Computed values

With r²SCAN+D3(BJ), we obtain for PtV$_2$S$_6$ (C2/m, no. 12) (uniaxial strain ε = +2% along [010]) a maximum first-shell bond length around vanadium of 2.471 angstrom and an average lateral strain of -0.342 %.